Calculated properties

When Na2CdGeS4 in #82 is calculated with MACE-MPA-0 (machine-learned potential), the Hill-averaged shear modulus GH is 8.36 GPa, the VRH Young's modulus is 22.84 GPa, the C11 is 54.51 GPa, the C12 is 24.20 GPa, the C13 is 27.76 GPa and the C33 is 25.01 GPa.
We ran PET-OMAD-S (machine-learned potential) on BeCuAlSe3 in Cm and found that its Hill-averaged shear modulus GH is 32.58 GPa, its VRH Young's modulus is 84.75 GPa, its νH is 0.301, its longitudinal acoustic velocity (polycrystalline average) is 4.923 km/s, its vt (polycrystal) is 2.628 km/s and its Debye temperature from elastic constants is 323.4 K.
When ScPd6Pb2 in #189 is calculated with PET-MAD-S 1.6 (machine-learned potential), the Hill-averaged shear modulus GH is 27.78 GPa, the VRH Young's modulus is 76.90 GPa, the C11 is 161.7 GPa, the C12 is 99.62 GPa, the C13 is 91.52 GPa and the C33 is 123.0 GPa.
When Hg2InSe in #12 is calculated with GGA-PBEsol, the Hill-averaged shear modulus GH is 5.62 GPa, the VRH Young's modulus is 14.69 GPa, the νH is 0.306, the longitudinal acoustic velocity (polycrystalline average) is 1.494 km/s, the vt (polycrystal) is 0.789 km/s and the Debye temperature from elastic constants is 87.16 K.
When Ta2ZnC in R-3m (on the lattice of Mo2ZnC) is calculated with PET-OMAD-S (machine-learned potential), the Hill-averaged shear modulus GH is 119.7 GPa, the VRH Young's modulus is 308.6 GPa, the C11 is 438.9 GPa, the C12 is 140.4 GPa, the C13 is 171.5 GPa and the C33 is 351.9 GPa.
We ran GGA-PBEsol on Hg2Zn5Se7 in #119 and found that its Hill-averaged shear modulus GH is 23.17 GPa, its VRH Young's modulus is 61.67 GPa, its C11 is 97.20 GPa, its C12 is 31.97 GPa and its C13 is 51.75 GPa.
We ran SevenNet-0 (machine-learned potential) on Y2NiRh in #59 (2/2 SL) and found that its Hill-averaged shear modulus GH is 21.56 GPa, its VRH Young's modulus is 59.86 GPa, its νH is 0.388, its longitudinal acoustic velocity (polycrystalline average) is 4.311 km/s, its vt (polycrystal) is 1.844 km/s and its Debye temperature from elastic constants is 220.7 K.
When HfIrNiSi3 in #160 is calculated with PET-OMat-S (machine-learned potential), the Hill-averaged shear modulus GH is 48.45 GPa, the VRH Young's modulus is 132.2 GPa, the C11 is 233.6 GPa, the C12 is 123.3 GPa, the C13 is 121.7 GPa and the C33 is 268.6 GPa.